Simulation summary

Q: What does r2SCAN meta-GGA give for Nb5Bi4 (space group I4/m)?
A: The ε2 at 3 eV excluding the intraband (Drude) term is 18 and the ε2 at 5 eV excluding the intraband (Drude) term is 12.

Task: estimate the r2SCAN meta-GGA result for CaLa2Mg (space group P4/mmm).
Answer: ε2 at 3 eV excluding the intraband (Drude) term 7.0 and ε2 at 5 eV excluding the intraband (Drude) term 3.1

Task: estimate the r2SCAN meta-GGA result for In4Ga5Sn (space group P4/nmm).
Answer: ε2 at 3 eV excluding the intraband (Drude) term 9.7 and ε2 at 5 eV excluding the intraband (Drude) term 2.4

Task: estimate the r2SCAN meta-GGA result for Y3Al (space group Immm).
Answer: ε2 at 0.5 eV excluding the intraband (Drude) term 55, ε2 at 0.75 eV excluding the intraband (Drude) term 38, ε2 at 1 eV excluding the intraband (Drude) term 32, ε2 at 1.25 eV excluding the intraband (Drude) term 20, ε2 at 1.5 eV excluding the intraband (Drude) term 18 and ε2 at 2 eV excluding the intraband (Drude) term 18

Task: estimate the r2SCAN meta-GGA result for VW2MnB4 (space group Pmm2).
Answer: ε2 at 3 eV excluding the intraband (Drude) term 15 and ε2 at 5 eV excluding the intraband (Drude) term 12

Task: estimate the r2SCAN meta-GGA result for Sr2IrB10 (space group Pbam).
Answer: ε2 at 3 eV excluding the intraband (Drude) term 7.1 and ε2 at 5 eV excluding the intraband (Drude) term 5.4

Q: What does r2SCAN meta-GGA give for Rh12Si5 (space group I4/m)?
A: The ε2 at 0.5 eV excluding the intraband (Drude) term is 101, the ε2 at 0.75 eV excluding the intraband (Drude) term is 69, the ε2 at 1 eV excluding the intraband (Drude) term is 51, the ε2 at 1.25 eV excluding the intraband (Drude) term is 40, the ε2 at 1.5 eV excluding the intraband (Drude) term is 35 and the ε2 at 2 eV excluding the intraband (Drude) term is 23.

Q: What does r2SCAN meta-GGA give for CaGaF6 (space group Fm-3m)?
A: The ε2 at 3 eV excluding the intraband (Drude) term is 0.08 and the ε2 at 5 eV excluding the intraband (Drude) term is 0.00.